HSE06 predicts that orthorhombic BaLaAgS3 in Cmcm (uniaxial strain ε = -1.5% along [001]) has a distance from sulfur to the furthest atom in its first coordination sphere of 3.137 Å and a mean lateral strain ε_lat of 0.350 %.